Simulation summary

Nb2GaC MAX phase (P63/mmc); mBEEF; conventional cell volume: 113.9 Å³; number of atoms in the cell: 8
Na$_{2}$TeBr$_{6}$ (Fm$\bar{3}$m); PET-MAD-S 1.6+D3(BJ) (machine-learned potential); cell volume V (36 atoms): 1149 Å³
Al$_{2}$MgSi$_{2}$O$_{8}$ (Cmce); r2SCAN meta-GGA; unit cell volume (Z = 4): 480.5 Å³
AlBP$_{2}$ (Pmn2$_{1}$); r2SCAN meta-GGA; unit-cell volume: 125.7 Å³; number of formula units Z: 2
ZnCdO$_{2}$ (I$\bar{4}$2d); HSE06 hybrid DFT; unit cell volume (16 atoms): 222.9 Å³
Zn3SSe2 (Imm2); PET-MAD-S 1.6 (machine-learned potential); unit cell volume: 259.7 Å³; number of formula units Z: 2
Pt$_{5}$Pd$_{3}$Cr$_{2}$ (Pm); HSE06 hybrid DFT (remark: not the ground state; doubtful: the cell isn't fully relaxed); unit cell volume: 150.5 Å³; number of formula units Z: 1
PtLaSi$_{3}$ (Fmm2); PET-OMat-S (machine-learned potential); cell volume V (Z = 4): 369.3 Å³
Pt$_{2}$Rh (P$\bar{3}$m1); DFT (PBE); unit cell volume (Z = 1): 45.33 Å³
Al$_{2}$SSe$_{2}$ (Cc); DFT (PBEsol) (remark: doubtful: two programs disagree under PBEsol); conventional cell volume (20 atoms): 472.3 Å³
GaYN$_{2}$ (P3m1); HSE06 hybrid DFT; unit-cell volume (Z = 1): 58.97 Å³
CdMg$_{3}$O$_{4}$ (Pmmm); r2SCAN meta-GGA; volume of the unit cell: 83.20 Å³; number of formula units Z: 1
Zr$_{2}$SiGeO$_{8}$ (I$\bar{4}$m2); r2SCAN meta-GGA; cell volume (24 atoms): 273.4 Å³
SnSb$_{2}$O$_{6}$ (R3); r2SCAN+rVV10; unit-cell volume (hexagonal axes): 391.8 Å³; number of formula units Z: 3
C$_{3}$H$_{6}$N$_{10}$O$_{3}$ (P1); rVV10; unit cell volume: 205.2 Å³; number of atoms in the cell: 22
VTaB$_{3}$ (Cmcm); r2SCAN meta-GGA; conventional cell volume: 182.1 Å³; number of formula units Z: 4
Hf2V3Pt (R-3m); r2SCAN meta-GGA; unit-cell volume (hexagonal axes): 292.7 Å³; number of atoms in the cell: 18
Zn$_{4}$Cd$_{8}$Se$_{5}$S$_{3}$Te$_{4}$ (P1); PET-MAD-S 1.6 (machine-learned potential); volume of the conventional unit cell: 666.0 Å³; number of formula units Z: 1
half-Heusler RhTiSb (F$\bar{4}$3m); DFT (PBEsol); volume of the conventional unit cell (Z = 4): 223.3 Å³
AlCuNiPt (P4mm); MACE-MPA-0 (machine-learned potential); volume of the conventional unit cell (Z = 1): 52.22 Å³; volume per atom: 13.06 Å³
KBeAuS2 (Cmme, orthorhombic); HSEsol; volume of the conventional unit cell (20 atoms): 435.2 Å³
Au$_{3}$Ba$_{2}$YO$_{6}$ (P4/mmm); MACE-MPA-0 (machine-learned potential); cell volume: 211.8 Å³; number of atoms in the cell: 12
Ru2CoSn (P42/mmc); SevenNet-l3i5 (machine-learned potential); conventional cell volume: 236.1 Å³; number of formula units Z: 4
Au; EAM (force field); volume of the unit cell: 67.92 Å³; number of atoms in the cell: 4